First-principles data

[r2SCAN+rVV10 with HSE06 band edges] TeO2 in C2/c, F at the O position (remark: further charges may be stable): E_ZPL (hole capture, initial charge -1) = 2.42 eV, Franck–Condon relaxation energy on hole trapping by the -1 charge state = 0.85 eV, average phonon energy for hole capture in charge state -1 = 39 meV, classical nonradiative hole-trapping barrier (defect charge -1 before capture) = 0.73 eV, emission maximum assuming radiative hole capture by a center of charge -1 = 1.57 eV, 300 K emission peak width (FWHM) for capture of a VBM hole by the -1 charge state = 0.54 eV
[r2SCAN+rVV10 with HSE06 band edges] Sr2TbAlSe5 in Cmc21, Se vacancy, site 4a at 0 0.5 0.91 (remark: further charges may be stable): E_ZPL (hole capture, initial charge +1) = 1.24 eV, Franck–Condon relaxation energy on hole trapping by the +1 charge state = 1.09 eV, average phonon energy for hole capture in charge state +1 = 19 meV, Huang–Rhys factor S (lower bound, hole capture, q = +1) = 56.7, classical nonradiative hole-trapping barrier (defect charge +1 before capture) = 0.01 eV
[r2SCAN with HSE06 band edges] Cu2ZnSiS4 in Pc, Si on Zn's site (remark: further charges may be stable): zero-phonon line (ZPL) for electron capture at q = +2 = 1.75 eV, structural relaxation energy after a defect of charge +2 captures an electron = 0.65 eV, average phonon energy for electron capture in charge state +2 = 31 meV, lower limit on the Huang–Rhys factor for electron capture by a center of charge +2 = 20.8, classical ΔEb for nonradiative electron capture at charge +2 = 0.47 eV, peak emission energy Eem for electron capture at charge +2 (if radiative) = 1.11 eV
[r2SCAN with HSE06 band edges] Bi2O3 in P21/c, S on O's site, site 4e at 0.07 0.13 0.82 (remark: further charges may be stable): zero-phonon line (ZPL) for electron capture at q = +2 = 2.18 eV, structural relaxation energy after a defect of charge +2 captures an electron = 1.83 eV, average phonon energy for electron capture in charge state +2 = 16 meV, lower limit on the Huang–Rhys factor for electron capture by a center of charge +2 = 116.1, classical ΔEb for nonradiative electron capture at charge +2 = 0.02 eV
[HSE] B-Ta2O5, vacant O site, Wyck. 8f, x/a = 0.11, y/b = 0.45, z/c = 0.97 (remark: further charges may be stable): E_ZPL (hole capture, initial charge +1) = 4.00 eV, Franck–Condon relaxation energy on hole trapping by the +1 charge state = 1.06 eV, average phonon energy for hole capture in charge state +1 = 69 meV, Huang–Rhys factor S (lower bound, hole capture, q = +1) = 15.3, classical nonradiative hole-trapping barrier (defect charge +1 before capture) = 2.05 eV, emission maximum assuming radiative hole capture by a center of charge +1 = 2.95 eV
[r2SCAN with HSE06 band edges] Y4Zr3O12 in P-1, Mg at the Y position, site multiplicity 2, Wyckoff letter i, coordinates 0.3, 0.13, 0.61 (remark: further charges may be stable): zero-phonon line (ZPL) for electron capture at q = 0 = 4.73 eV, structural relaxation energy after a defect of charge 0 captures an electron = 1.31 eV, average phonon energy for electron capture in charge state 0 = 51 meV, lower limit on the Huang–Rhys factor for electron capture by a center of charge 0 = 25.7, classical ΔEb for nonradiative electron capture at charge 0 = 2.23 eV, peak emission energy Eem for electron capture at charge 0 (if radiative) = 3.42 eV
[DD-RSH-CAM] h-BN in P63/mmc, vacant N site: E_ZPL (hole capture, initial charge 0) = 4.07 eV, Franck–Condon relaxation energy on hole trapping by the 0 charge state = 1.03 eV, average phonon energy for hole capture in charge state 0 = 98 meV, Huang–Rhys factor S (lower bound, hole capture, q = 0) = 10.5, classical nonradiative hole-trapping barrier (defect charge 0 before capture) = 2.25 eV, emission maximum assuming radiative hole capture by a center of charge 0 = 3.04 eV
[r2SCAN with HSE06 band edges] cubic BaSnO3 in Pm-3m, Sn-on-Ba antisite (remark: further charges may be stable): E_ZPL (hole capture, initial charge 0) = 1.43 eV, Franck–Condon relaxation energy on hole trapping by the 0 charge state = 0.94 eV, average phonon energy for hole capture in charge state 0 = 41 meV, Huang–Rhys factor S (lower bound, hole capture, q = 0) = 22.9, classical nonradiative hole-trapping barrier (defect charge 0 before capture) = 0.06 eV
[r2SCAN+rVV10 with HSE06 band edges] GaSe2 in P1, I at the Se position, 1a site at (0.4, 0.49, 0.43): zero-phonon line (ZPL) for electron capture at q = +1 = 0.98 eV, structural relaxation energy after a defect of charge +1 captures an electron = 0.48 eV, average phonon energy for electron capture in charge state +1 = 21 meV, lower limit on the Huang–Rhys factor for electron capture by a center of charge +1 = 22.9, classical ΔEb for nonradiative electron capture at charge +1 = 0.13 eV, peak emission energy Eem for electron capture at charge +1 (if radiative) = 0.50 eV
[r2SCAN with HSE06 band edges] BaW2TeO9 in P21, La at the Ba position (remark: further charges may be stable): E_ZPL (hole capture, initial charge 0) = 3.64 eV, Franck–Condon relaxation energy on hole trapping by the 0 charge state = 0.97 eV, average phonon energy for hole capture in charge state 0 = 73 meV, classical nonradiative hole-trapping barrier (defect charge 0 before capture) = 1.86 eV, emission maximum assuming radiative hole capture by a center of charge 0 = 2.68 eV, 300 K emission peak width (FWHM) for capture of a VBM hole by the 0 charge state = 0.66 eV
[HSE] R-Nb2O5 in C2/m, vacant Nb site: zero-phonon line (ZPL) for electron capture at q = 0 = 2.24 eV
[r2SCAN with HSE06 band edges] Zn4V2O9 in P21, O self-interstitial: E_ZPL (hole capture, initial charge -1) = 2.30 eV, classical nonradiative hole-trapping barrier (defect charge -1 before capture) = 0.04 eV
[r2SCAN with HSE06 band edges] Ruddlesden-Popper K3Zn2F7, vacant Zn site (remark: further charges may be stable): zero-phonon line (ZPL) for electron capture at q = -1 = 4.35 eV, structural relaxation energy after a defect of charge -1 captures an electron = 1.43 eV, average phonon energy for electron capture in charge state -1 = 60 meV, lower limit on the Huang–Rhys factor for electron capture by a center of charge -1 = 23.7, classical ΔEb for nonradiative electron capture at charge -1 = 1.48 eV, peak emission energy Eem for electron capture at charge -1 (if radiative) = 2.91 eV
[r2SCAN with HSE06 band edges] scheelite-type CaMoO4 in I41/a, interstitial Ca (remark: further charges may be stable): E_ZPL (hole capture, initial charge +1) = 3.45 eV, average phonon energy for hole capture in charge state +1 = 77 meV, emission maximum assuming radiative hole capture by a center of charge +1 = 2.45 eV, 300 K emission peak width (FWHM) for capture of a VBM hole by the +1 charge state = 0.69 eV
[DD-RSH-CAM] tetragonal perovskite BaTiO3, Co at the Ba position (remark: further charges may be stable; By its imaginary polar vibration the perfect crystal would distort at 0 K, and these numbers are for the undistorted form): zero-phonon line (ZPL) for electron capture at q = +1 = 3.17 eV, average phonon energy for electron capture in charge state +1 = 72 meV
[r2SCAN with HSE06 band edges] Ba2HfO4 in I4/mmm, Nb at the Hf position: E_ZPL (hole capture, initial charge 0) = 3.82 eV, Franck–Condon relaxation energy on hole trapping by the 0 charge state = 0.97 eV, average phonon energy for hole capture in charge state 0 = 82 meV, Huang–Rhys factor S (lower bound, hole capture, q = 0) = 11.9, emission maximum assuming radiative hole capture by a center of charge 0 = 2.85 eV